First-principles data

HSEsol predicts that TlAlSe2 (space group I-4m2) has a cell volume of 202.8 Å³ and a number of formula units Z of 2.